compound & space group & functional & Ni 3d contribution to N(EF) in states per eV per Ni atom & Co 3d contribution to N(EF) in states per eV per Co atom & As 4s contribution to N(EF) in states per eV per As atom & As 4p contribution to N(EF) in states per eV per As atom & S 3p contribution to N(EF) in states per eV per S atom \\
\hline
NiCoAs2S2 & P21 & DFT-r2SCAN & 0.26 & 0.31 & 0.035 & 0.11 & 0.16 \\